{"compound": "lithium vanadium selenide (Li3VSe4)", "space_group": "P-43m", "method": "r2SCAN+rVV10", "magnetic moment [μB per formula unit]": 0.00}
{"compound": "silver cobalt gallium oxide (AgCoGaO3)", "space_group": "Pmn2_1", "method": "r²SCAN", "remark": "another spin order may be lower", "magnetic moment [μB per formula unit]": 3.09}